Simulation summary

r²SCAN predicts that LiCuMn5Te8 [P3m1] has a cell volume of 388.1 Å³ and a number of atoms in the cell of 15.
LDA gives SrCd2Pt [Cmcm] a cell volume (16 atoms) of 355.2 Å³.
SevenNet-l3i5 (machine-learned potential) predicts that CaVO2H [P4/mmm] (remark: not the ground state; doubtful: it relaxed to a cell whose proportions differ from the given one's by over 8%) has a cell volume (Z = 1) of 56.48 Å³.
LDA predicts that TiV2B6 [R-3m] has a cell volume (hexagonal axes, 27 atoms) of 208.8 Å³ and a volume per atom of 7.732 Å³.
r²SCAN predicts that BaCaPH [P63mc] has a cell volume (Z = 2) of 215.1 Å³ and a volume per atom of 26.89 Å³.
rev-vdW-DF2 gives BePbF4 [Pnma] a cell volume of 350.8 Å³ and a number of atoms in the cell of 24.
r²SCAN gives RuBiSe [P2_1/c] a cell volume (Z = 4) of 254.9 Å³.
LDA gives 1T-TaS2 [P-3m1] a cell volume of 53.07 Å³, a number of atoms in the cell of 3 and a volume per atom of 17.69 Å³.
PBE predicts that GeO2 [C222_1] has a cell volume of 407.5 Å³ and a number of atoms in the cell of 24.
r²SCAN predicts that CsSc6Se8 [P2/m] has a cell volume (15 atoms) of 391.1 Å³ and a volume per atom of 26.07 Å³.
r²SCAN gives BaTi6O13 [P-1] a cell volume of 460.4 Å³ and a number of formula units Z of 2.
r²SCAN gives Fe2PtB2 [P4/mbm] (remark: doubtful) a cell volume (10 atoms) of 100.1 Å³ and a volume per atom of 10.01 Å³.
LDA predicts that Cu4SnPbSe6 [Cm] has a cell volume of 544.4 Å³ and a number of formula units Z of 2.
SG4 gives W2MoSi [Ama2] a cell volume (16 atoms) of 234.2 Å³ and a volume per atom of 14.64 Å³.
r²SCAN predicts that PrNiO3 [R-3c] (remark: doubtful: the cells may be in different spin or electronic states, so their differences needn't come from the stated change) has a cell volume (hexagonal axes) of 330.0 Å³ and a number of formula units Z of 6.
PET-OMat-S+D3(BJ) (machine-learned potential) predicts that Ga2AlP2As [Cm] has a cell volume of 252.4 Å³ and a number of atoms in the cell of 12.
PBEsol predicts that Ga5N2As3 [I-4m2] has a cell volume (20 atoms) of 347.7 Å³.
r²SCAN+D3(BJ)+SOC gives Ta3Nb5 [P4/mmm] a cell volume of 141.9 Å³ and a number of formula units Z of 1.
PBEsol predicts that Ga5P2As3 [Imm2] has a cell volume of 431.7 Å³ and a number of formula units Z of 2.
r²SCAN+U gives LiCoO2 [Pna2_1] a cell volume (Z = 4) of 172.2 Å³.
OFR2 gives IrSe2 [Pnma] a cell volume of 469.0 Å³ and a number of atoms in the cell of 24.
rigid-ion Morse (force field) predicts that BaZrGeO5 [C2/c] has a cell volume of 485.1 Å³ and a number of atoms in the cell of 32.
PBEsol predicts that TiNiGeSi [Pmn2_1] has a cell volume of 107.4 Å³, a number of atoms in the cell of 8 and a volume per atom of 13.43 Å³.
PBEsol gives LuYIr2 [Fm-3m] a cell volume of 300.5 Å³ and a number of atoms in the cell of 16.